First-principles data

We ran r2SCAN+U+rVV10 on SnMo2O6 (space group P21/c) and found that its magnetic moment is 0.00 μB/formula unit.
We ran vdW-DF-cx on TlCaI2Br (space group Cmcm, no. 63) and found that its magnetic moment is 0.00 μB per formula unit.
When PtAlSi (space group F-43m, no. 216) is calculated with r2SCAN meta-GGA, the total spin moment is 0.00 μB per formula unit.
When Np2O2Cl5 (space group C2/m) is calculated with r2SCAN+U, the magnetic moment is 5.00 μB per formula unit.